First-principles data

TiRuNiAl (space group P4mm); PET-OMAD-S (machine-learned potential); lowest optical-branch frequency at the BZ center (negative for an imaginary mode): 164.7 1/cm; directionally averaged linear coefficient of thermal expansion (CTE) at 300 K: 9.235 ppm/°C; CTE perpendicular to c at 300 K: 8.078 ppm/°C; linear thermal expansivity along c at 300 K: 11.55 ppm/°C; thermodynamic Grüneisen parameter γth at 300 K: 1.761; constant-pressure heat capacity at 300 K: 91.60 J/(mol K)
delafossite AgAlO2 (space group R-3m), at 3 GPa; GGA-PBEsol; lowest optical-branch frequency at the BZ center (negative for an imaginary mode): 98.13 1/cm; directionally averaged linear coefficient of thermal expansion (CTE) at 300 K: 6.478 ppm/°C; CTE perpendicular to c at 300 K: 8.324 ppm/°C; thermodynamic Grüneisen parameter γth at 300 K: 1.255; constant-pressure heat capacity at 300 K: 73.24 J/(mol K); 298.15 K entropy: 69.32 J/(mol K)
ScAgTe2 (space group P-3m1); GGA-PBEsol; lowest optical-branch frequency at the BZ center (negative for an imaginary mode): 68.48 1/cm; directionally averaged linear coefficient of thermal expansion (CTE) at 300 K: 17.82 ppm/°C; CTE perpendicular to c at 300 K: 16.52 ppm/°C; linear thermal expansivity along c at 300 K: 20.43 ppm/°C; thermodynamic Grüneisen parameter γth at 300 K: 2.097; constant-pressure heat capacity at 300 K: 100.24 J/(mol K)
SnSi3 (space group P-3m1); GGA-PBEsol; lowest optical-branch frequency at the BZ center (negative for an imaginary mode): 46.93 1/cm; directionally averaged linear coefficient of thermal expansion (CTE) at 300 K: 2.596 ppm/°C; CTE perpendicular to c at 300 K: 2.239 ppm/°C; linear thermal expansivity along c at 300 K: 3.310 ppm/°C; thermodynamic Grüneisen parameter γth at 300 K: 0.377; constant-pressure heat capacity at 300 K: 85.52 J/(mol K)
Mo3Rh (space group Pm-3n); GGA-PBEsol; lowest optical-branch frequency at the BZ center (negative for an imaginary mode): 102.9 1/cm; directionally averaged linear coefficient of thermal expansion (CTE) at 300 K: 7.038 ppm/°C; thermodynamic Grüneisen parameter γth at 300 K: 2.225; constant-pressure heat capacity at 300 K: 99.28 J/(mol K); 298.15 K entropy: 138.48 J/(mol K)
BAl3P3As (space group Pmm2); GGA-PBEsol; lowest optical-branch frequency at the BZ center (negative for an imaginary mode): 79.31 1/cm; directionally averaged linear coefficient of thermal expansion (CTE) at 300 K: 3.242 ppm/°C; thermodynamic Grüneisen parameter γth at 300 K: 0.503; constant-pressure heat capacity at 300 K: 162.48 J/(mol K); 298.15 K entropy: 168.40 J/(mol K)
CdAlPSe (space group R3m); PET-OMAD-S (machine-learned potential); lowest optical-branch frequency at the BZ center (negative for an imaginary mode): 61.53 1/cm; directionally averaged linear coefficient of thermal expansion (CTE) at 300 K: 4.285 ppm/°C; CTE perpendicular to c at 300 K: 3.332 ppm/°C; linear thermal expansivity along c at 300 K: 6.191 ppm/°C; thermodynamic Grüneisen parameter γth at 300 K: 0.536; constant-pressure heat capacity at 300 K: 90.32 J/(mol K)
Al3PAs2 (space group Imm2); GGA-PBEsol; lowest optical-branch frequency at the BZ center (negative for an imaginary mode): 91.98 1/cm; average electronic part of the relative permittivity: 9.140; directionally averaged linear coefficient of thermal expansion (CTE) at 300 K: 3.522 ppm/°C; thermodynamic Grüneisen parameter γth at 300 K: 0.500; constant-pressure heat capacity at 300 K: 129.90 J/(mol K); 298.15 K entropy: 153.42 J/(mol K)